Simulation summary

Crystal & Space group & Case & Functional & Remark & Result & expt. \\
\hline
Zn2CoCl6 & #15 & - & r2SCAN+U+rVV10 shifted to the HSE06 gap & - & long-wavelength refractive index 1.75; high-frequency dielectric constant 3.05; real part of the complex refractive index at 589 nm 1.77; Δn (long-wavelength limit) 0.024; optical anisotropy Δn (589 nm) 0.025; Abbe number 39 & - \\
Ni5Si & #59 & magnetic moments reversed on every other (100) plane & PBEsol & - & N(E) within ~0.4 eV of EF 1.252 states/eV per atom; largest single-site spin moment (m_max) 0.000 μ_B; ΔE relative to the ferromagnetic (FM) start 0.10 meV per Ni atom & - \\
hcp Ni & - & uniaxially strained by -1.5% along [0001] & PBEsol & - & N(E) within ~0.2 eV of EF 2.024 states/eV per atom; Fermi velocity averaged over the Fermi surface 2.073 10⁵ m/s; DOS spin polarization near EF -83.30 %; largest single-site spin moment (m_max) 0.632 μ_B; strain energy per atom 2.356 meV atom⁻¹; uniaxial stress (tension positive) -4.627 GPa & unstrained Ni (fcc, Fm-3m): ordered moment 0.6 μB (for Ni, 0 K, neutron diffraction) \\
GdKO2 & #166 & - & HSE06 & - & E_form -2.49 eV atom⁻¹ & - \\
SbBO3 & #9 & - & r2SCAN and r2SCAN+rVV10 & - & refractive index for light polarized along z 1.799; index of refraction for a-polarized light 1.930; refractive index for light polarized along the b axis 1.947 & - \\
Ti4SnC2As & #187 & - & r2SCAN & - & shear modulus 110 GPa; Young's modulus E 268 GPa; Poisson's ratio ν 0.22; crystallographic density Dx 6.03 g/cm3; hydrostatic bulk modulus 161 GPa; universal anisotropy 0.03 & - \\
Tl2GeOS2 & #2 & - & r2SCAN+rVV10 shifted to the HSE06 gap & - & photon energy at which the direct absorption coefficient reaches 1 μm⁻¹ 3.00 eV; calculated blueshift of the absorption onset from the bandgap 0.23 eV; photon energy at which the direct absorption coefficient reaches 10 μm⁻¹ 3.34 eV; direct absorption coefficient at 589 nm 0.00 per μm; maximum theoretical PV efficiency for a 0.5-micrometer-thick absorber (direct absorption only) 4.3 % & - \\
Mg3CuO4 & Pm-3m & - & r2SCAN & - & N(E) within ~0.4 eV of EF 0.170 states/eV per atom; maximum zone-centre vibrational frequency of the computational cell 566.3 cm⁻¹ & - \\
Li2MgH4 & Pbam & - & r2SCAN+rVV10 & - & crystallographic density Dx 1.07 g/cm3; E_compound − E_competing phases 21 meV atom⁻¹; atomisation energy per atom 2.43 eV atom⁻¹ & - \\
Rb3Ca2NpO6 & C2/m & - & r2SCAN & - & net magnetic moment μ 0.17 Bohr magnetons per atom & - \\
a-(SnO2)0.718(Ga2O3)0.106(In2O3)0.071(ZnO)0.106 & - & - & r2SCAN with HSE06's shift & a learned potential made the glass & RI at 633 nm 2.061 & - \\
Mg3Co2Ga7 & #15 & - & PBEsol & - & highest phonon energy ħω_max 38 meV & - \\
Rh3Ga & #225 & - & WC & doubtful & average volume per atom 14.0 Å³/atom & - \\
CaMgSi & #62 & Li-for-Ca substitution (Li_Ca), in the growth environment that most promotes this defect & r2SCAN with HSE06 band edges & - & formation energy ΔEf with the Fermi level at the center of the bandgap 0.26 eV & - \\
Pd5GeAs & #123 & - & r2SCAN & - & average volume per atom 15.5 Å³/atom & - \\
TaTiMoRh & #99 & - & WC & - & N(E) within ~0.2 eV of EF 0.560 states/eV per atom; Fermi velocity averaged over the Fermi surface 3.050 10⁵ m/s & - \\